r2SCAN meta-GGA gives AlN (space group Fm-3m) (at 300 K) a wavenumber below which vibrational modes carry 50% of the heat current of 217 cm⁻¹ and a wavenumber below which vibrational modes carry 90% of the heat current of 467 cm⁻¹.

r2SCAN meta-GGA gives orthorhombic BaSiO$_3$ (at 300 K) a wavenumber below which vibrational modes carry 90% of the heat current of 633 cm⁻¹.

r2SCAN+rVV10 gives As2 Br12 Cs5 (space group R-3m, #166) (at 300 K) a wavenumber below which vibrational modes carry 50% of the heat current of 18 cm⁻¹ and a wavenumber below which vibrational modes carry 90% of the heat current of 57 cm⁻¹.

r2SCAN meta-GGA gives Ga1 Na1 O2 (space group R-3m, #166) (at 300 K) a wavenumber below which vibrational modes carry 50% of the heat current of 120 cm⁻¹ and a wavenumber below which vibrational modes carry 90% of the heat current of 260 cm⁻¹.

r2SCAN meta-GGA gives double perovskite Sr$_2$CuWO$_6$ (at 300 K) a wavenumber below which vibrational modes carry 50% of the heat current of 66 cm⁻¹ and a wavenumber below which vibrational modes carry 90% of the heat current of 332 cm⁻¹.

r2SCAN meta-GGA gives HP2-SiS$_2$ (at 300 K) a wavenumber below which vibrational modes carry 50% of the heat current of 45 cm⁻¹ and a wavenumber below which vibrational modes carry 90% of the heat current of 167 cm⁻¹.

r2SCAN+rVV10 gives As3 Ge1 In1 Zn1 (space group Cm, #8) (at 300 K) a wavenumber below which vibrational modes carry 50% of the heat current of 41 cm⁻¹ and a wavenumber below which vibrational modes carry 90% of the heat current of 99 cm⁻¹.

r2SCAN meta-GGA gives WNi4 (space group I4/m) (at 600 K) a wavenumber below which vibrational modes carry 50% of the heat current of 100 cm⁻¹ and a wavenumber below which vibrational modes carry 90% of the heat current of 215 cm⁻¹.

r2SCAN meta-GGA gives Ba3 Ir1 La1 O6 (space group R-3c, #167) (at 300 K) a wavenumber below which vibrational modes carry 50% of the heat current of 56 cm⁻¹ and a wavenumber below which vibrational modes carry 90% of the heat current of 132 cm⁻¹.

r2SCAN meta-GGA gives O5 Re1 Sm2 (space group P4/n, #85) (at 600 K) a wavenumber below which vibrational modes carry 50% of the heat current of 48 cm⁻¹ and a wavenumber below which vibrational modes carry 90% of the heat current of 340 cm⁻¹.

r2SCAN+rVV10 gives BaCaS2 (space group R-3m) (at 300 K) a wavenumber below which vibrational modes carry 50% of the heat current of 58 cm⁻¹ and a wavenumber below which vibrational modes carry 90% of the heat current of 164 cm⁻¹.

r2SCAN meta-GGA predicts that Au1 In1 S2 (space group P6$_3$/mmc, #194) (at 300 K) has a wavenumber below which vibrational modes carry 50% of the heat current of 40 cm⁻¹ and a wavenumber below which vibrational modes carry 90% of the heat current of 104 cm⁻¹.

r2SCAN meta-GGA predicts that MgAl2O4 spinel (space group Fd-3m) (at 600 K) has a wavenumber below which vibrational modes carry 50% of the heat current of 134 cm⁻¹ and a wavenumber below which vibrational modes carry 90% of the heat current of 421 cm⁻¹.

r2SCAN meta-GGA predicts that Li1 O3 Sb1 (space group Pnna, #52) (at 300 K) has a wavenumber below which vibrational modes carry 50% of the heat current of 66 cm⁻¹ and a wavenumber below which vibrational modes carry 90% of the heat current of 196 cm⁻¹.

r2SCAN meta-GGA gives NASICON-type TlZr$_2$(PO$_4$)$_3$ (at 300 K) a wavenumber below which vibrational modes carry 90% of the heat current of 342 cm⁻¹.

r2SCAN+U gives F6 Sr1 V1 Zn1 (space group P312, #149) (at 300 K) a wavenumber below which vibrational modes carry 50% of the heat current of 50 cm⁻¹ and a wavenumber below which vibrational modes carry 90% of the heat current of 123 cm⁻¹.